DFT results

Compound & Space group & Theory & v$_t$ (polycrystal) [km/s] & θ$_D$ from the mean sound velocity [K] \\
\hline
Al$_4$InSb$_5$ & #119 & HSE & 2.599 & 275.6 \\
Ti3NbRu3Co & P4mm & r²SCAN & 3.435 & 468.4 \\
Al$_5$As$_3$Sb$_2$ & #160 & GGA-PBEsol & 2.940 & 331.8 \\
Al$_2$Ca$_2$SiGeO$_8$F$_2$ & #5 & SevenNet-l3i5 (machine-learned potential) & 4.268 & 625.6 \\
InHg$_2$KSe$_4$ & #23 & GGA-PBEsol & 1.238 & 132.3 \\
Cu$_2$MgGeTeSe$_3$ & #8 & PET-OMAD-S (machine-learned potential) & 1.980 & 230.9 \\
SnIrCoSc$_3$ & #139 & SevenNet-0 (machine-learned potential) & 1.947 & 247.0 \\